Calculated properties

Within r2SCAN+U, the (010) surface of AlMoO4 [Cmmm] (ending in O over AlMoO2) is found to have an outward displacement of the outermost O atoms relative to the slab centre of -0.01 angstrom.